With r²SCAN+rVV10 shifted to the HSE06 gap, we obtain for Tl2AgCuS2 in Ibam a calculated onset above band gap of 0.34 eV, an onset of direct absorption at 10 per μm of 1.53 eV, a direct absorption at 589 nm of 23 per μm and an efficiency of an ideal solar cell 0.5 μm thick by direct absorption of 21.7 %.
Calculations on Rb4BiNp3S8 in R-3m with r²SCAN+rVV10 shifted to the HSE06 gap yield a calculated onset above band gap of 0.04 eV, an onset of direct absorption at 10 per μm of 1.91 eV, a direct absorption at 589 nm of 17 per μm and an efficiency of an ideal solar cell 0.5 μm thick by direct absorption of 28.9 %.